rutile TiO2, Al_i defect
functional: DD-RSH-CAM
E(+3/+2) - E_VBM: 3.12 eV
E_CBM - E(+3/+2): 0.95 eV

MgBeZn2Te4 (space group R3m), -2.4% isotropic strain within the (10-10) plane
functional: PBEsol
lowest q = 0 optical phonon frequency ν_opt (minus sign if imaginary): 27.85 1/cm

LaMgAuAg (space group R3m)
functional: PBEsol
remark: without LO-TO splitting
highest optical phonon frequency at Γ: 244 1/cm

MgTiCoNi (space group F-43m)
functional: r2SCAN
CIELAB lightness L*: 79
a* (CIELAB colour): 2
yellowness (b*): 2
chroma in the CIE L*a*b* colour space: 3

ordered SrAuP0.5As0.5(11-20) surface (space group P-6m2), t_film = 11.0 Å
functional: r2SCAN
surface ionization energy: 3.8 eV

BaAlH4I (space group C2/m)
functional: HSE06
calculated energy gap: 4.0 eV

GdI (space group R-3m)
functional: r2SCAN+rVV10
R(450 nm): 28 %
R(550 nm): 29 %
R(633 nm): 28 %
R(650 nm): 27 %

Ca2NdBiO6 (space group R3)
functional: r2SCAN
me* (∥ ab): 0.79 m_0
me* along c: 0.87 m_0

ordered Zr0.5Ti0.5Fe2 (space group P-3m1)
functional: r2SCAN
modulus of the titanium nuclear quadrupole coupling e²Qq/h: 3.42 MHz
highest nuclear quadrupole resonance frequency of titanium: 0.733 MHz

ErAu2–β-Ga2O3 (001) interface
functional: r2SCAN with HSE06 band edges
remark: this method failed its lab check; 4f levels left out
barrier height ΦBn: -0.16 eV
barrier height ΦBp: 4.35 eV

SrAu4Zn6 (space group P-6m2)
functional: r2SCAN
n(Au 5d) per atom summed over filled states: 9.8
gold 5d band centre (filled states only, Fermi level at zero): -5.02 eV
n(Zn 3d) per atom summed over filled states: 10
zinc 3d band centre (filled states only, Fermi level at zero): -7.57 eV

CaO2 (space group Immm), -2.25% isotropic strain within the (100) plane
functional: PBEsol
lowest q = 0 optical phonon frequency ν_opt (minus sign if imaginary): 217.7 1/cm
orientation-averaged phonon thermal conductivity at 300 K: 16.29 W/m-K
average lattice thermal conductivity of the isotopically pure crystal at 300 K: 16.46 W/m-K

Ba3Pt4Al4 (space group Cmcm)
functional: r2SCAN
intraband plasma frequency: 2.59 eV
Fermi-surface rms average of vF: 3.63 ×10⁵ m/s
resistivity–mean free path product (ρλ): 28.8 ×10⁻¹⁶ Ω m²
smallest principal plasma frequency: 2.25 eV
maximum plasma frequency: 2.83 eV
ρ0λ along the best axis: 25.1 ×10⁻¹⁶ Ω m²

RhPd7 (space group Fm-3m)
functional: r2SCAN
ΔHf: 0.0 eV per atom

C18H8F2S2 (space group P21/c)
functional: r2SCAN+rVV10
energy above the convex hull: 198 meV per atom
cohesive energy Ec: 5.60 eV per atom
mass per unit volume: 1.71 g/cm^3

Sr2IrPt3As4 (space group P-4m2)
functional: r2SCAN
resistivity–mean free path product along the worst axis: 43.9 ×10⁻¹⁶ Ω m²
spin polarisation of the current: 12 %